{"formula": "Y5Al2Bi", "sg": "I4/mcm", "xc": "DFT (r2SCAN)", "electric field gradient Vzz at Al [×10²¹ V/m²]": -1.71, "(Vxx − Vyy)/Vzz at the Al site": 0.22, "size of the Al NMR quadrupolar coupling CQ [MHz]": 6.06, "highest Al NQR frequency [MHz]": 1.80, "electric field gradient Vzz at Bi [×10²¹ V/m²]": -18.7, "(Vxx − Vyy)/Vzz at the Bi site": 0.00}